- RuAsTe (P21, #4): PET-OMat-S (machine-learned potential) cell volume V 242.6 Å³, number of formula units Z 4
- Zr5Ti4Ir4 (I4/m): PET-OMat-S (machine-learned potential) cell volume V 491.2 Å³, number of atoms in the cell 26
- InGa2Al2P5 (Cm): PBEsol cell volume V 424.2 Å³, number of formula units Z 2, volume per atom 21.21 Å³
- Gd3LuMgSi3O13 (P63): HSE06 cell volume V (Z = 2) 502.3 Å³, volume per atom 11.96 Å³
- BaAlSiBi (I4/mmm, #139): r²SCAN cell volume V (16 atoms) 464.0 Å³
- NaCu4S4 (P-3m1, #164): PET-OMat-S (machine-learned potential) cell volume V 153.6 Å³, number of atoms in the cell 9, volume per atom 17.07 Å³
- Ta3Pb (I-42m, #121): HSE06 cell volume V (Z = 8) 637.3 Å³
- LaPdGe2Si (I4mm, #107): optB88-vdW cell volume V (10 atoms) 204.9 Å³
- InGaAlP3 (Imm2): PBE cell volume V (12 atoms) 271.0 Å³
- RbCa4AsO3 (P-6m2, #187): PBE cell volume V 225.8 Å³, number of formula units Z 1
- Mg2Hg4S2Te3Se (P1): HSE06 cell volume V (12 atoms) 361.4 Å³, volume per atom 30.12 Å³
- TiNiCo4 (F-43m, #216): optB88-vdW cell volume V (24 atoms) 282.1 Å³